r2SCAN+rVV10 gives orthorhombic CdLiK2Cl5 (#36) an atomic volume of 25 A^3/atom.

r2SCAN+rVV10 predicts that LaAcCuSe4 (P21/m) has an atomic volume of 26 A^3/atom.

r2SCAN predicts that tetragonal CaB2Se4 (#87) has an atomic volume of 22 A^3/atom.

PBEsol predicts that monoclinic Ag2SrS2 (#15) (remark: doubtful: it relaxed to a cell whose proportions differ from the given one's by over 8%) has an atomic volume of 22 A^3/atom.